Calculated properties

Crystal, Symmetry, System, Theory, Remark, Formation energy [eV/atom], expt.
CaRuSiSe5, P21, -, DFT-r2SCAN, -, -0.82, -
La2CuAu4Al3, P-4m2, -, DFT-r2SCAN, -, -0.72, -
TaNbN2, Pbcm, 2 + 2 superlattice, DFT-HSE06, -, -1.24, -
orthorhombic Ag2CrO4, -, -, DFT-PBEsol, -, -1.06, formation enthalpy = -731.74 kJ/mol (298 K)
Zr2IClBr4, Amm2, -, HSE06+D3(BJ), doubtful: it includes the strain energy of another functional's geometry, -1.72, -
GdBe3As3, R-3, -, DFT-r2SCAN, -, -0.64, -
cubic TlI, -, -, r2SCAN+D3, -, -0.73, TlI (Cmcm): formation enthalpy = -123.5 kJ/mol
Na2BiTi2NbO3F12, Cc, -, r2SCANh, -, -3.25, -